When BiMg<sub>3</sub>Sb<sub>5</sub> (space group I2<sub>1</sub>2<sub>1</sub>2<sub>1</sub>) is calculated with r²SCAN+rVV10, the net magnetic moment is 0.00 μB per formula unit.
We ran vdW-DF-cx on BiS<sub>2</sub> (space group Cmc2<sub>1</sub>) and found that its net magnetic moment is 0.00 μB per formula unit.
When Sn<sub>4</sub>IrLi (space group I4/mcm) is calculated with PBE, the net magnetic moment is 0.00 μB per formula unit.
We ran r²SCAN+rVV10 on BeAg2SiTe4 (space group I-4) and found that its net magnetic moment is 0.00 μB per formula unit.
When Ni4Pd (space group Immm) is calculated with PBE, the net magnetic moment is 2.94 μB per formula unit.
We ran r²SCAN+rVV10 on NaCl-type InTe and found that its net magnetic moment is 0.00 μB per formula unit.
When LiBePO4 (space group I-4) is calculated with r2SCAN, the net magnetic moment is 0.00 μB per formula unit.
When CeMnFeB6 (space group C2/m) is calculated with r2SCAN, the net magnetic moment is 0.00 μB per formula unit.
We ran r2SCAN on cristobalite-type BAsO<sub>4</sub> and found that its net magnetic moment is 0.00 μB per formula unit.
We ran PBE on Cd<sub>2</sub>Ni<sub>3</sub>Co<sub>3</sub>C<sub>2</sub> (space group P4mm) (remark: another spin order may be lower) and found that its net magnetic moment is 1.00 μB per formula unit.
We ran r²SCAN+rVV10 on Cs4AuI3 (space group Im-3m) and found that its net magnetic moment is 0.00 μB per formula unit.
When NpLi<sub>3</sub>O<sub>4</sub> (space group Fmmm) is calculated with PBEsol+U (remark: another spin order may be lower), the net magnetic moment is 2.0 μB per formula unit.